Simulation summary

Compound & Symmetry & Functional & Result \\
\hline
Al2 Pd5 Sc1 & I4/mmm & r²SCAN & reflectance (450 nm) 57 %; reflectance (550 nm) 53 %; reflectance (633 nm) 49 %; reflectance (650 nm) 48 % \\
C32H16Cl2GeN8 & P-1 & r2SCAN+rVV10 & hole mass (at 18° from b) 1.1 m_e; hole mass (at 10° from [10−1]) 3.1 m_e; hole mass (at 20° from [1−11]) 6.0 m_e \\